Calculations on Zr on Tm's site in Tm3B5O12 [Pmna] (site 4e at 0.13 0 0) with r2SCAN with HSE06 band edges yield a zero phonon line (hole capture at charge 0) of 4.91 eV, a relaxation energy (hole capture at charge 0) of 0.95 eV, a mean phonon energy (hole capture at charge 0) of 96 meV, a lower bound on the Huang Rhys factor (hole capture at charge 0) of 10.0, a classical barrier to nonradiative capture (hole capture at charge 0) of 4.12 eV and an emission peak if radiative (hole capture at charge 0) of 3.96 eV.
Calculations on a carbon atom occupying a nitrogen lattice site in baddeleyite-type niobium(V) oxynitride [No. 14] with r2SCAN with HSE06 band edges (remark: further charges may be stable) yield a zero phonon line (electron capture at charge 0) of 1.66 eV, a relaxation energy (electron capture at charge 0) of 0.38 eV, a mean phonon energy (electron capture at charge 0) of 64 meV and an emission peak if radiative (electron capture at charge 0) of 1.28 eV.
Calculations on an oxygen atom occupying a fluorine lattice site in monoclinic CaIn2F8 [No. 12] (site 8j at 0.14 0.19 0.32) with r2SCAN with HSE06 band edges (remark: further charges may be stable) yield a zero phonon line (hole capture at charge -1) of 3.97 eV, a relaxation energy (hole capture at charge -1) of 1.86 eV, a mean phonon energy (hole capture at charge -1) of 39 meV, a lower bound on the Huang Rhys factor (hole capture at charge -1) of 47.2, a classical barrier to nonradiative capture (hole capture at charge -1) of 0.60 eV and an emission peak if radiative (hole capture at charge -1) of 2.11 eV.
Calculations on an indium atom occupying a lithium lattice site in trigonal LN with DD-RSH-CAM (remark: further charges may be stable) yield a zero phonon line (hole capture at charge +1) of 4.89 eV, a relaxation energy (hole capture at charge +1) of 0.77 eV, a mean phonon energy (hole capture at charge +1) of 96 meV, a lower bound on the Huang Rhys factor (hole capture at charge +1) of 8.0, a classical barrier to nonradiative capture (hole capture at charge +1) of 5.51 eV and an emission peak if radiative (hole capture at charge +1) of 4.12 eV.
Calculations on O vacancy in TiSi2O6 [C2/c] (site 8f at 0.14 0.49 0.96) with r2SCAN with HSE06 band edges yield a zero phonon line (hole capture at charge +1) of 3.12 eV, a relaxation energy (hole capture at charge +1) of 0.99 eV, a mean phonon energy (hole capture at charge +1) of 91 meV, a lower bound on the Huang Rhys factor (hole capture at charge +1) of 10.9, a classical barrier to nonradiative capture (hole capture at charge +1) of 1.14 eV and an emission peak if radiative (hole capture at charge +1) of 2.13 eV.
With r2SCAN+rVV10 with HSE06 band edges, we obtain for antimony on the indium site in cubic In3AlSb4 [No. 215] (remark: further charges may be stable) a zero phonon line (electron capture at charge +2) of 0.54 eV, a relaxation energy (electron capture at charge +2) of 0.11 eV, a mean phonon energy (electron capture at charge +2) of 19 meV, a lower bound on the Huang Rhys factor (electron capture at charge +2) of 5.5, a classical barrier to nonradiative capture (electron capture at charge +2) of 0.44 eV and an emission peak if radiative (electron capture at charge +2) of 0.44 eV.
With r2SCAN with HSE06 band edges, we obtain for interstitial Li in CsNO2 [P3121] a zero phonon line (hole capture at charge 0) of 2.85 eV, a relaxation energy (hole capture at charge 0) of 0.84 eV, a mean phonon energy (hole capture at charge 0) of 116 meV, a classical barrier to nonradiative capture (hole capture at charge 0) of 1.21 eV and an emission peak if radiative (hole capture at charge 0) of 2.01 eV.
With r2SCAN with HSE06 band edges, we obtain for a nitrogen atom occupying an oxygen lattice site in orthorhombic CaP4O11 [No. 64] (site 16g at 0.1 0.01 0.27) a zero phonon line (electron capture at charge 0) of 4.85 eV, a relaxation energy (electron capture at charge 0) of 1.33 eV, a mean phonon energy (electron capture at charge 0) of 93 meV, a classical barrier to nonradiative capture (electron capture at charge 0) of 2.32 eV, an emission peak if radiative (electron capture at charge 0) of 3.51 eV and an emission width at 300 K (electron capture at charge 0) of 0.85 eV.
Calculations on a missing mercury atom in rhombohedral HgCd3Cl8 [No. 166] with r2SCAN+rVV10 with HSE06 band edges (remark: further charges may be stable) yield a zero phonon line (electron capture at charge 0) of 2.39 eV and a relaxation energy (electron capture at charge 0) of 2.69 eV.
Calculations on a fluorine atom occupying an oxygen lattice site in rhombohedral BaZn3V2O8(OH)2 [No. 166] (site 18h at 0.16 0.84 0.56) with r2SCAN with HSE06 band edges (remark: further charges may be stable; By its imaginary polar vibration the perfect crystal would distort at 0 K, and these numbers are for the undistorted form) yield a zero phonon line (hole capture at charge 0) of 3.34 eV, a relaxation energy (hole capture at charge 0) of 1.34 eV, a mean phonon energy (hole capture at charge 0) of 88 meV, a classical barrier to nonradiative capture (hole capture at charge 0) of 0.75 eV, an emission peak if radiative (hole capture at charge 0) of 2.00 eV and an emission width at 300 K (hole capture at charge 0) of 0.84 eV.
Calculations on a vanadium interstitial in orthorhombic Mg2VN3 [No. 36] with r2SCAN with HSE06 band edges (remark: further charges may be stable) yield a zero phonon line (electron capture at charge +3) of 1.74 eV, a relaxation energy (electron capture at charge +3) of 0.30 eV, an emission peak if radiative (electron capture at charge +3) of 1.44 eV and an emission width at 300 K (electron capture at charge +3) of 0.38 eV.
With r2SCAN with HSE06 band edges, we obtain for a magnesium atom occupying an indium lattice site in orthorhombic perovskite lanthanum indium oxide a zero phonon line (electron capture at charge 0) of 3.70 eV, a relaxation energy (electron capture at charge 0) of 0.91 eV, a mean phonon energy (electron capture at charge 0) of 46 meV, a lower bound on the Huang Rhys factor (electron capture at charge 0) of 19.7, a classical barrier to nonradiative capture (electron capture at charge 0) of 2.12 eV and an emission peak if radiative (electron capture at charge 0) of 2.78 eV.
Calculations on a lithium atom occupying a magnesium lattice site in tetragonal Mg2Zn3SeS4 [No. 119] with r2SCAN with HSE06 band edges (remark: further charges may be stable) yield a zero phonon line (electron capture at charge 0) of 2.51 eV, a relaxation energy (electron capture at charge 0) of 0.55 eV, a mean phonon energy (electron capture at charge 0) of 38 meV, a lower bound on the Huang Rhys factor (electron capture at charge 0) of 14.4, a classical barrier to nonradiative capture (electron capture at charge 0) of 1.75 eV and an emission peak if radiative (electron capture at charge 0) of 1.96 eV.
With r2SCAN with HSE06 band edges, we obtain for a lanthanum atom occupying a calcium lattice site in orthorhombic potassium calcium trifluoride [No. 62] a zero phonon line (hole capture at charge 0) of 8.10 eV, a relaxation energy (hole capture at charge 0) of 1.86 eV, a mean phonon energy (hole capture at charge 0) of 32 meV, a lower bound on the Huang Rhys factor (hole capture at charge 0) of 57.3, a classical barrier to nonradiative capture (hole capture at charge 0) of 5.23 eV and an emission peak if radiative (hole capture at charge 0) of 6.24 eV.
With r2SCAN+rVV10 with HSE06 band edges, we obtain for a missing gallium atom in hexagonal K6Na3GaSb4 [No. 194] (remark: further charges may be stable) a zero phonon line (hole capture at charge -1) of 0.98 eV, a relaxation energy (hole capture at charge -1) of 0.45 eV, a mean phonon energy (hole capture at charge -1) of 12 meV, a lower bound on the Huang Rhys factor (hole capture at charge -1) of 37.4, a classical barrier to nonradiative capture (hole capture at charge -1) of 0.15 eV and an emission peak if radiative (hole capture at charge -1) of 0.52 eV.
With hybrid DFT (HSE06), we obtain for a silicon interstitial in breyite (monocalcium silicate) [No. 2] a zero phonon line (hole capture at charge -1) of 4.84 eV, a relaxation energy (hole capture at charge -1) of 2.18 eV, an emission peak if radiative (hole capture at charge -1) of 2.66 eV and an emission width at 300 K (hole capture at charge -1) of 0.88 eV.
Calculations on an aluminum atom occupying a hafnium lattice site in trigonal lithium hexafluorohafnate [No. 162] with r2SCAN with HSE06 band edges (remark: further charges may be stable) yield a zero phonon line (electron capture at charge 0) of 6.27 eV, a relaxation energy (electron capture at charge 0) of 3.04 eV, a mean phonon energy (electron capture at charge 0) of 59 meV, a lower bound on the Huang Rhys factor (electron capture at charge 0) of 51.2, a classical barrier to nonradiative capture (electron capture at charge 0) of 0.86 eV and an emission peak if radiative (electron capture at charge 0) of 3.23 eV.
Calculations on a vanadium atom occupying a tin lattice site in rhombohedral magnesium metastannate [No. 161] with r2SCAN with HSE06 band edges yield a zero phonon line (hole capture at charge 0) of 2.88 eV, a relaxation energy (hole capture at charge 0) of 0.99 eV, a mean phonon energy (hole capture at charge 0) of 69 meV, a lower bound on the Huang Rhys factor (hole capture at charge 0) of 14.3, a classical barrier to nonradiative capture (hole capture at charge 0) of 0.90 eV and an emission peak if radiative (hole capture at charge 0) of 1.89 eV.
With r2SCAN with HSE06 band edges, we obtain for a fluorine atom occupying an oxygen lattice site in orthorhombic Mo2O4(P2O7) [No. 62] (site 4c at 0.05 0.25 0.08) a zero phonon line (hole capture at charge 0) of 2.77 eV, a relaxation energy (hole capture at charge 0) of 0.99 eV, a mean phonon energy (hole capture at charge 0) of 98 meV, a lower bound on the Huang Rhys factor (hole capture at charge 0) of 10.1 and an emission peak if radiative (hole capture at charge 0) of 1.79 eV.
Calculations on Sb on Ge's site in PdGeSeS2 [C2/m] with r2SCAN+rVV10 with HSE06 band edges yield a zero phonon line (hole capture at charge 0) of 1.13 eV, a relaxation energy (hole capture at charge 0) of 0.36 eV, a mean phonon energy (hole capture at charge 0) of 21 meV, a lower bound on the Huang Rhys factor (hole capture at charge 0) of 16.9, a classical barrier to nonradiative capture (hole capture at charge 0) of 0.41 eV and an emission peak if radiative (hole capture at charge 0) of 0.77 eV.
Calculations on an oxygen atom occupying a nitrogen lattice site in monoclinic RbC4N5 [No. 14] (site 4e at 0.43 0.22 0.77) with r2SCAN with HSE06 band edges yield a zero phonon line (electron capture at charge +1) of 2.53 eV, a relaxation energy (electron capture at charge +1) of 0.62 eV, a mean phonon energy (electron capture at charge +1) of 147 meV, a classical barrier to nonradiative capture (electron capture at charge +1) of 1.48 eV and an emission peak if radiative (electron capture at charge +1) of 1.92 eV.
Calculations on Mo on Te's site in 3R-MoTe2 [R3m] (site 3a at 0 0 0.42) with r2SCAN+rVV10 with HSE06 band edges (remark: further charges may be stable) yield a zero phonon line (hole capture at charge -1) of 0.76 eV, a relaxation energy (hole capture at charge -1) of 0.07 eV, an emission peak if radiative (hole capture at charge -1) of 0.69 eV and an emission width at 300 K (hole capture at charge -1) of 0.14 eV.
Calculations on nitrogen on the indium site in monoclinic InGa7N8 [No. 8] with r2SCAN with HSE06 band edges yield a zero phonon line (hole capture at charge 0) of 1.90 eV, a relaxation energy (hole capture at charge 0) of 0.61 eV, a mean phonon energy (hole capture at charge 0) of 47 meV, a lower bound on the Huang Rhys factor (hole capture at charge 0) of 13.1, a classical barrier to nonradiative capture (hole capture at charge 0) of 0.68 eV and an emission peak if radiative (hole capture at charge 0) of 1.29 eV.
With r2SCAN with HSE06 band edges, we obtain for a manganese atom occupying a silicon lattice site in rhombohedral silicon oxide phosphate [No. 148] (site 6c at 0 0 0.43) (remark: further charges may be stable) a zero phonon line (hole capture at charge -2) of 4.55 eV, a relaxation energy (hole capture at charge -2) of 1.38 eV, a mean phonon energy (hole capture at charge -2) of 91 meV, a lower bound on the Huang Rhys factor (hole capture at charge -2) of 15.1, a classical barrier to nonradiative capture (hole capture at charge -2) of 1.83 eV and an emission peak if radiative (hole capture at charge -2) of 3.17 eV.